Simulation summary

Formula, Space group, System, Method, Remark, Result
AuCN, P6mm, -, rev-vdW-DF2, -, formation energy from the elements 0.36 eV/atom
Co2Cu3Ni2, R3m, -, DFT (r2SCAN), -, cell parameter a 2.485 angstrom; unit-cell edge length c 43.03 angstrom
HfO4V(001) surface, P21/c, t_film = 4.9 Å, hybrid DFT (HSE06), doubtful: it includes the strain energy of another functional's geometry, γ_surf 1.11 J/m²
Nb12O33W, C2, -, DFT (r2SCAN), -, mean atomic volume 13.9 Å³/atom